{"formula": "monoclinic Sc2HfSiO7", "sg": "Cm, #8", "xc": "MACE-MPA-0+D3(BJ) (machine-learned potential)", "volume of the conventional unit cell [Å³]": 287.9, "number of atoms in the cell": 22, "volume per atom [Å³]": 13.09}